First-principles data

formula; space group; theory; result
AgPt; No. 123; EAM (force field); "cell volume 30.63 Å³; number of atoms in the cell 2; volume per atom 15.31 Å³"
ordered Ga₀.₂₅Al₀.₇₅S; No. 121; rev-vdW-DF2; "unit-cell volume (16 atoms) 337.0 Å³; volume per atom 21.06 Å³"
ZnGa₂S₂TeSe; No. 1; PET-MAD-S 1.6 (machine-learned potential); "unit-cell volume 169.5 Å³; number of atoms in the cell 7; volume per atom 24.22 Å³"
AlSb; -; GGA-PBEsol; "unit cell volume 234.7 Å³; number of atoms in the cell 8; volume per atom 29.34 Å³"
La₆RhIn₂; No. 189; r²SCAN; "cell volume V (9 atoms) 287.6 Å³; volume per atom 31.95 Å³"
K₂HgO₂; No. 139; GGA-PBEsol; "cell volume 211.3 Å³; number of formula units Z 2"
C₈H₄Cr₂Se₈P₂; No. 64; rVV10; "conventional cell volume (Z = 4) 2121 Å³; volume per atom 22.10 Å³"
Sc₃TiO₆; No. 11; r²SCAN; "unit-cell volume 214.2 Å³; number of atoms in the cell 20; volume per atom 10.71 Å³"
BaCuInS3; Pmn21; r2SCAN+rVV10; "unit cell volume 590.2 Å³; number of formula units Z 4; volume per atom 24.59 Å³"
VF₄; No. 65; r2SCAN+U+rVV10; unit-cell volume (Z = 2) 123.0 Å³
CuMgN; No. 194; HSE; "volume of the unit cell 83.76 Å³; number of atoms in the cell 6; volume per atom 13.96 Å³"
Hf₄SnS₇Se₃; No. 156; HSE06+D3; volume of the unit cell (15 atoms) 356.5 Å³
ScRu₂Sb₂; No. 139; OFR2; "unit cell volume 200.9 Å³; number of formula units Z 2"
CaY4Rh5; P4/mmm; PET-OMat-S (machine-learned potential); "cell volume V 202.4 Å³; number of formula units Z 1; volume per atom 20.24 Å³"
UCCl; No. 12; r2SCAN+rVV10; "unit cell volume 239.3 Å³; number of formula units Z 4"
Sr₂ZrSnO₆; No. 87; SevenNet-l3i5+D3(BJ) (machine-learned potential); "unit cell volume 276.7 Å³; number of atoms in the cell 20"
CeCu2Si2; I4/mmm; HSEsol; cell volume (10 atoms) 162.8 Å³
AuCl₃; No. 14; HSE06+D3; "cell volume 455.8 Å³; number of formula units Z 4"
chalcopyrite ZnGeAs₂; -; PET-OMAD-S (machine-learned potential); "cell volume 358.9 Å³; number of formula units Z 4"
Y2GeAs; Cmcm; r²SCAN; "unit cell volume (16 atoms) 382.2 Å³; volume per atom 23.89 Å³"
Hg₃InGa₂Te₃I₃; No. 157; DFT-LDA; unit cell volume (12 atoms) 374.7 Å³
FePuF₅; No. 15; r2SCAN+U; "volume of the unit cell 456.7 Å³; number of formula units Z 4"
Bi₂MgTe₄; No. 227; r2SCAN+rVV10; unit cell volume (Z = 8) 2023 Å³
Ta₃SiC; No. 63; MACE-MPA-0 (machine-learned potential); unit cell volume (20 atoms) 284.4 Å³
Lu2CN2O2; P-3m1; SevenNet-l3i5 (machine-learned potential); "unit cell volume 92.11 Å³; number of atoms in the cell 7"
Li2SiTe3; Imm2; r²SCAN; "cell volume 354.6 Å³; number of atoms in the cell 12"
CaCu₂Al₃; No. 191; GAM; "unit cell volume (6 atoms) 100.8 Å³; volume per atom 16.80 Å³"
ordered Ta₀.₅Nb₀.₅P; No. 6; GGA-PBEsol; "cell volume V (4 atoms) 59.71 Å³; volume per atom 14.93 Å³"
NbNi₂Si₂; No. 139; PET-OMat-S (machine-learned potential); cell volume (Z = 2) 129.9 Å³
Ga₂PAs; No. 156; GGA-PBE; "unit cell volume 90.37 Å³; number of formula units Z 1"
CoAg₂Cu₂; No. 139; r²SCAN; "unit cell volume (Z = 2) 138.2 Å³; volume per atom 13.82 Å³"
MoPtNi₂; No. 119; BEEF-vdW; "unit cell volume 106.4 Å³; number of atoms in the cell 8; volume per atom 13.30 Å³"